{"compound": "Bi2Sn3Se6", "space_group": "No. 166", "method": "r2SCAN+rVV10", "unit cell volume (hexagonal axes) [Å³]": 919.4, "number of atoms in the cell": 33}
{"compound": "Mo2GaC MAX phase", "method": "revTPSS", "cell volume V (8 atoms) [Å³]": 104.5}
{"compound": "NaCl-type ScP", "method": "SevenNet-0 (machine-learned potential)", "cell volume [Å³]": 150.7, "number of atoms in the cell": 8}
{"compound": "La2Al3Br15", "space_group": "No. 155", "method": "r²SCAN", "unit cell volume (hexagonal axes, 60 atoms) [Å³]": 3327}
{"compound": "Mg6BiSbN", "space_group": "No. 216", "method": "r²SCAN", "cell volume (36 atoms) [Å³]": 713.6, "volume per atom [Å³]": 19.82}
{"compound": "MgGeN2", "space_group": "R-3m", "method": "HSE06", "volume of the conventional unit cell (hexagonal axes, Z = 3) [Å³]": 111.8, "volume per atom [Å³]": 9.321}
{"compound": "K2Au2P2Se6", "space_group": "No. 12", "method": "r2SCAN+rVV10", "cell volume [Å³]": 639.1, "number of formula units Z": 2}
{"compound": "Ta2WO6", "space_group": "No. 12", "method": "PBEsol", "volume of the unit cell [Å³]": 200.8, "number of formula units Z": 2, "volume per atom [Å³]": 11.16}